Simulation summary

Ra2CdH6 [Fm-3m] was studied in r2SCAN, where its crystal density equals 6.39 g cm⁻³, its formation energy ΔE_cp relative to the most competing phases equals 32 meV atom⁻¹ and its E_coh per atom equals 2.33 eV atom⁻¹.
Within r2SCAN with independent particles and HSE06's gap, where absorption reaches 1 per μm, Mg2ZnP2 [P-3m1] (gap: HSE06, wavelength: 589, thickness: 500) (remark: by direct transitions alone, 1.10 eV above the indirect gap) is found to have a photon energy at which the absorption coefficient reaches 1 μm⁻¹ of 2.49 eV.
CoGa5Sc [P4/mmm, tetragonal] was studied in r2SCAN, where its crystal density equals 6.81 g cm⁻³, its formation energy ΔE_cp relative to the most competing phases equals -25 meV atom⁻¹, its E_coh per atom equals 3.71 eV atom⁻¹ and its electronic DOS g(E_F) equals 0.29 per eV per atom.
Within r2SCAN, Ga4Hf4TaY [P4/m, tetragonal] is found to have a net spin moment of 0.00 Bohr magnetons per atom.
CoLaSn2 [Cmcm, orthorhombic] was studied in r2SCAN, where its maximum local magnetic moment equals 1.32 μB, its magnetization equals 0.00 T, its Fermi-level spin polarization magnitude equals 0.0 % and its magnetic energy difference ΔE = E_other − E_FM (lowest-energy other order) equals -113 meV per magnetic atom.
Li2PtSn [F-43m, cubic] was studied in PBEsol, where its crystal density equals 8.81 g cm⁻³ and its electronic DOS g(E_F) equals 0.33 per eV per atom.
Within mBJ, GeN2Zn [R-3m, rhombohedral] (-1.2% (0001) biaxial strain) is found to have an electron effective mass of 0.37 m_0.
Within r2SCAN, C2Li2MgO6 [R-3, rhombohedral] is found to have a crystal density of 2.63 g cm⁻³, a formation energy ΔE_cp relative to the most competing phases of 18 meV atom⁻¹ and an E_coh per atom of 5.47 eV atom⁻¹.
AlMn2Ni4Ti [P4/mmm, tetragonal] was studied in r2SCAN, where its mean atomic volume equals 12.4 Å³ per atom.
Within r2SCAN, AgBiEu [P6_3mc, hexagonal] is found to have a crystal density of 9.27 g cm⁻³, a formation energy ΔE_cp relative to the most competing phases of -27 meV atom⁻¹, an E_coh per atom of 3.14 eV atom⁻¹ and an electronic DOS g(E_F) of 0.09 per eV per atom.
CaO3Sc [Pnma, orthorhombic] was studied in r2SCAN, where its crystal density equals 3.52 g cm⁻³, its formation energy ΔE_cp relative to the most competing phases equals 196 meV atom⁻¹ and its E_coh per atom equals 5.96 eV atom⁻¹.
Within PBE+D3(BJ), a freestanding sheet of rhombohedral Bi2Se3 [R-3m, rhombohedral] (layer count 2) is found to have a cleavage energy of 0.41 J m-2.
Within LDA, AsIrLiSc [F-43m, cubic] is found to have a crystal density of 9.30 g cm⁻³ and an electronic DOS g(E_F) of 0.02 per eV per atom.
Within r2SCAN+U, Cs2F6FeNa [Fm-3m, cubic] is found to have a crystal density of 4.59 g cm⁻³ and a formation energy ΔE_cp relative to the most competing phases of -36 meV atom⁻¹.
Within Boltzmann equation in PET-MAD, on a structure that the potential relaxed and DFT didn't, Be2CaO8V2 [P-3, trigonal] (temperature: 600) is found to have a fractional contribution of the wave-like channel to κ_ph at T = 600 K from the BTE using a machine-learning potential (MLP) of 11 %, a four-phonon scattering rate normalized to the total rate for heat-carrying phonons at 600 K (BTE with MLP force constants) of 12 % and a thermal-conductivity-weighted median phonon mean free path at 600 K from the BTE with a machine-learning interatomic potential of 10.6 nm.
Within r2SCAN+rVV10 with independent particles and r2SCAN+rVV10's gap, where absorption reaches 1 per μm, Sr2SiAs2F2 [P-4m2] (remark: by direct transitions alone, 0.27 eV above the indirect gap) is found to have a photon energy at which the absorption coefficient reaches 1 μm⁻¹ of 0.52 eV.